First-principles data

[HSE06 hybrid DFT] AlN (F-43m), +2.4% shear strain between [001] and [110]: mean distance to the nearest neighbour = 1.881 Å, shortest distance from N to its first shell of neighbours = 1.881 Å, longest distance from N to its first shell of neighbours = 1.900 Å
[rVV10] PtTi₂S₂Se₄ (P3m1, No. 156), using the Sn₂PtS₂Se₄ cell parameters: mean distance to the nearest neighbour = 2.580 Å, mean distance from the Ti site to its 6 nearest neighbours = 2.622 Å
[HSE06 hybrid DFT] MgSi₂O₅ (Cmcm, No. 63), using the MgTi₂O₅ cell parameters: mean distance to the nearest neighbour = 1.884 Å, mean distance from the Si site to its 6 nearest neighbours = 1.921 Å
[r2SCAN meta-GGA] scandium nickel borocarbide (I4/mmm, No. 139), (100) surface plane, d_slab = 6.7 Å: mean distance to the nearest neighbour = 1.791 Å, distance between the film's outermost nuclei = 5.168 Å, shortest distance between two atoms = 1.447 Å
[GGA-PBEsol] NiCoLaAs₂ (I4̄m2, No. 119), (100) surface plane, d_slab = 8.1 Å: mean distance to the nearest neighbour = 2.414 Å, distance between the film's outermost nuclei = 6.625 Å, shortest distance between two atoms = 2.238 Å
[r2SCAN meta-GGA] Al₂NiRh (Fm3̄m, No. 225), (110) surface plane, d_slab = 12.4 Å: mean distance to the nearest neighbour = 2.487 Å, distance between the film's outermost nuclei = 10.54 Å, shortest distance between two atoms = 2.416 Å
[r2SCAN meta-GGA] ScZrZn (P4/nmm), on the lattice of ScZrAl: mean distance to the nearest neighbour = 2.966 Å, mean distance from the Zn site to its 12 nearest neighbours = 3.025 Å
[HSE06 hybrid DFT] ThNa₂As₂ (P3̄m1, No. 164), (101̄1) surface plane, d_slab = 6.9 Å: mean distance to the nearest neighbour = 2.744 Å, distance between the film's outermost nuclei = 6.462 Å, shortest distance between two atoms = 2.598 Å